Calculations on NaAlS2 in P-4m2 with PET-OMAD-S (machine-learned potential) yield a cell volume V (4 atoms) of 90.54 Å³.

Calculations on Cs₄H₄S₂TeSe in Cm with r2SCAN yield a cell volume V of 830.4 Å³ and a number of atoms in the cell of 24.

With PBEsol, we obtain for Li₂PdIn in F4̄3m a cell volume V (Z = 4) of 250.8 Å³ and a volume per atom of 15.67 Å³.

Calculations on InGa2AlAs4 in I-42m with r2SCAN+SOC yield a cell volume V (16 atoms) of 385.6 Å³ and a volume per atom of 24.10 Å³.

With PBE, we obtain for Y₂CoGa₈ in P4/mmm a cell volume V of 200.9 Å³, a number of formula units Z of 1 and a volume per atom of 18.26 Å³.

With LDA, we obtain for TaAl in P2₁/m a cell volume V of 64.02 Å³, a number of atoms in the cell of 4 and a volume per atom of 16.01 Å³.

With r2SCAN, we obtain for Ca(PF₆)F in P1̄ a cell volume V (18 atoms) of 212.2 Å³.

With PBEsol, we obtain for SiGe in P6₃/mmc a cell volume V of 70.55 Å³, a number of formula units Z of 2 and a volume per atom of 17.64 Å³.

With PBEsol, we obtain for Nb₅Fe₄Au in P4/mmm a cell volume V of 145.5 Å³ and a number of formula units Z of 1.

With r2SCAN, we obtain for B₂Al₃N₃P₂ in R3m a cell volume V (hexagonal axes) of 341.8 Å³, a number of atoms in the cell of 30 and a volume per atom of 11.39 Å³.

With BEEF-vdW, we obtain for CIF₃ (trifluoroiodomethane) in Cmc2₁ a cell volume V (20 atoms) of 436.9 Å³ and a volume per atom of 21.84 Å³.

Calculations on TiAlO3 in R3c with LDA yield a cell volume V (hexagonal axes) of 275.9 Å³ and a number of formula units Z of 6.

With PET-OMAD-S+D3(BJ) (machine-learned potential), we obtain for Al2Te5 in I4/m a cell volume V (Z = 2) of 394.5 Å³ and a volume per atom of 28.18 Å³.

With rMS-RPBEl, we obtain for ε-Au₃In a cell volume V (8 atoms) of 144.9 Å³.

With r2SCAN, we obtain for KAlS2 in C2 a cell volume V (16 atoms) of 483.5 Å³.

With PBE, we obtain for In₂Ga₂AlSb₂As₃ in Cm a cell volume V of 568.1 Å³ and a number of formula units Z of 2.